DFT results

Formula & Symmetry & Functional & Result \\
\hline
SnGe3 & C2/m & GGA-PBEsol & unit cell volume (16 atoms) 411.7 Å³ \\
cubic K$_2$AgPdF$_6$ (potassium silver palladium fluoride) & Fm-3m & r²SCAN & unit cell volume (40 atoms) 636.4 Å³ \\